Simulation summary

crystal & symmetry & functional & remark & result \\
\hline
calcite LuBO3 & R-3c & r2SCAN0 & - & unit cell volume (hexagonal axes, 30 atoms) 335.4 Å³ \\
Sn5Ge3Te4 & Cm & r2SCAN+rVV10 & - & unit cell volume (24 atoms) 783.7 Å³ \\
α-CsCl & Pm-3m & SevenNet-0 (machine-learned potential) & - & cell volume 74.58 Å³; number of atoms in the cell 2 \\
rhombohedral Be₆ScC₄ & R-3m & DFT (r2SCAN) & - & cell volume V (hexagonal axes, Z = 3) 258.1 Å³ \\
β-cuprous aluminum tetrachloride & - & r2SCAN+rVV10 & - & cell volume (24 atoms) 562.6 Å³ \\
tetragonal SnTi₃O₈ & P-4m2 & DFT (r2SCAN) & - & unit cell volume (12 atoms) 144.0 Å³ \\
trigonal TlSrRbCl₆ & P312 & MACE-MPA-0 (machine-learned potential) & - & conventional cell volume 336.9 Å³; number of formula units Z 1 \\
Hf3CoO & Cmcm & DFT (r2SCAN) & - & unit cell volume (20 atoms) 306.5 Å³ \\
triclinic SnCsS₃ & P-1 & DFT-PBEsol & - & unit-cell volume (Z = 2) 311.7 Å³ \\
HoRh2 & Fd-3m & MACE-MPA-0 (a learned potential that was trained on PBE), at its own relaxed structure and not DFT's & - & cell volume V 433.2 Å³; number of formula units Z 8; volume per atom 18.05 Å³ \\
tetragonal PdNi₄FeSb & P4/mmm & MACE-MPA-0 (machine-learned potential) & - & unit cell volume 98.44 Å³; number of atoms in the cell 7 \\
Cr2VNb2N5 & P1 & DFT-PBEsol & doubtful & unit-cell volume (Z = 2) 186.9 Å³ \\
SnGe & F-43m & PET-OMAD-S (machine-learned potential) & - & volume of the unit cell 228.1 Å³; number of atoms in the cell 8 \\
trigonal Be₂YbP₂ & P-3m1 & r2SCAN+rVV10 & - & conventional cell volume (5 atoms) 76.65 Å³ \\
tetragonal thorium oxyselenide & P4/nmm & RPBE & - & unit cell volume (Z = 2) 118.3 Å³; volume per atom 19.72 Å³ \\
rhombohedral AgPt₃ & R-3m & vdW-DF3-opt1 & - & cell volume (hexagonal axes, 12 atoms) 185.7 Å³ \\
orthorhombic LaAsSe & Cmce & r2SCAN+rVV10 & - & cell volume 610.6 Å³; number of atoms in the cell 24; volume per atom 25.44 Å³ \\
SrSnO3 & R-3c & hybrid DFT (HSE06) & - & cell volume (hexagonal axes, 30 atoms) 396.1 Å³ \\
tetragonal Pt₉Ni₃Fe₂Mn₂ & I4/mmm & DFT-PBE & - & unit cell volume 454.3 Å³; number of atoms in the cell 32 \\
LiMn2FeO4 & Pmn21 & hybrid DFT (HSE06) & - & unit cell volume (Z = 2) 194.2 Å³ \\
Tl2AgRhH6 & P-3m1 & hybrid DFT (HSE06) & - & unit cell volume 146.7 Å³; number of formula units Z 1 \\
tetragonal Sr₃BN₃ & P4/mmm & DFT (r2SCAN) & - & unit cell volume 122.9 Å³; number of atoms in the cell 7; volume per atom 17.55 Å³ \\
tetragonal Ni₂TbGe₂ & I4/mmm & DFT (r2SCAN) & - & volume of the conventional unit cell (10 atoms) 159.1 Å³; volume per atom 15.91 Å³ \\
ZnBe2Te3 & Imm2 & hybrid DFT (HSE06) & - & unit-cell volume (Z = 2) 292.7 Å³; volume per atom 24.39 Å³ \\